At the r2SCAN level, CuMn2S4 in Fd-3m shows a G of 31.7 GPa, an elastic modulus of 84.9 GPa, a transverse contraction ratio of 0.34, a density of 4.14 g/cm³, a bulk modulus of 87.7 GPa and a universal elastic anisotropy (AU) of 1.3.
At the r2SCAN level, Hf2PtAl3 in P63/mmc shows a G of 99.8 GPa, an elastic modulus of 246 GPa, a transverse contraction ratio of 0.23, a density of 10.4 g/cm³, a bulk modulus of 154 GPa and a universal elastic anisotropy (AU) of 0.02.
At the r2SCAN level, α-zirconium oxide phosphate shows a G of 50 GPa and an elastic modulus of 125 GPa.
According to r²SCAN+rVV10, Hg7Cd8ReTe8S8 in P1 has a G of 12 GPa and an elastic modulus of 34 GPa.
According to r2SCAN, V3Mn6AlSi2 in Immm has a G of 75 GPa and an elastic modulus of 184 GPa.
At the r2SCAN level, MnHfN2 in I41/amd shows a G of 132 GPa, an elastic modulus of 324 GPa, a transverse contraction ratio of 0.22, a density of 9.61 g/cm³, a bulk modulus of 184 GPa and a universal elastic anisotropy (AU) of 0.47.
At the r2SCAN level, La3Zr2TaN6 in C2/m shows a G of 124 GPa, an elastic modulus of 308 GPa, a transverse contraction ratio of 0.24, a density of 8.44 g/cm³, a bulk modulus of 198 GPa and a universal elastic anisotropy (AU) of 0.14.
According to r2SCAN, Ta6WAl in Pm-3 has a G of 84.7 GPa, an elastic modulus of 223 GPa, a transverse contraction ratio of 0.32, a density of 15.4 g/cm³, a bulk modulus of 206 GPa and a universal elastic anisotropy (AU) of 0.05.